DFT results

When Cu2STe2Zr (C2/m, No. 12) is calculated with HSE06, the calculated least direct gap is 0.49 eV, the calculated band gap with spin-orbit coupling is 0.08 eV and the calculated least direct gap with spin-orbit coupling is 0.42 eV.